Ir2Si (Fm-3m) by DFT (r2SCAN) => unit cell volume (12 atoms) 176.5 Å³
Y2OsPt3Si4 (P-4m2) by r2SCAN+rVV10 => unit cell volume 167.7 Å³, number of atoms in the cell 10
Ag2PdPt3S8 (P2/m) by r2SCAN+rVV10 => unit cell volume 267.8 Å³, number of atoms in the cell 14
Y2OSe2 (Pnma) by DFT (r2SCAN) => unit cell volume (Z = 4) 440.2 Å³, volume per atom 22.01 Å³
rock-salt PbTe (Fm-3m) by rVV10 => unit cell volume (Z = 4) 287.1 Å³, volume per atom 35.89 Å³
Mn4FeNi3Ge4 (Imm2) by SevenNet-0 (machine-learned potential) => unit cell volume 300.7 Å³, number of formula units Z 2
MnGe2I6 (C2/m) by r2SCAN+rVV10 => unit cell volume 630.0 Å³, number of atoms in the cell 18, volume per atom 35.00 Å³
FeCoNi3 (Cm) by r2SCAN+rVV10 => unit cell volume (10 atoms) 106.9 Å³
ordered HfGa0.75Al0.25 (Pmmm) by DFT (PBEsol) => unit cell volume 142.8 Å³, number of atoms in the cell 8
Ta2TiMoC2 (P3m1) by PET-OMAD-S (machine-learned potential) => unit cell volume (Z = 1) 77.98 Å³
TaRh (P2_1/m) by hybrid DFT (HSE06) => unit cell volume (4 atoms) 62.88 Å³, volume per atom 15.72 Å³
Cd5Se2Te3 (I-4m2) by PET-OMAD-S (machine-learned potential) => unit cell volume 634.2 Å³, number of atoms in the cell 20
natisite-type Li2TiGeO5 by HSE06+D3 => unit cell volume (Z = 2) 186.7 Å³
Zr2Co3Ni (R-3m) by hybrid DFT (HSE06) => unit cell volume (hexagonal axes) 240.0 Å³, number of atoms in the cell 18
Cd2BiPO6 (Cmc21) by DFT (r2SCAN) => unit cell volume (40 atoms) 539.2 Å³
KSnP (P63mc) by r2SCAN+rVV10 => unit cell volume 174.2 Å³, number of formula units Z 2, volume per atom 29.04 Å³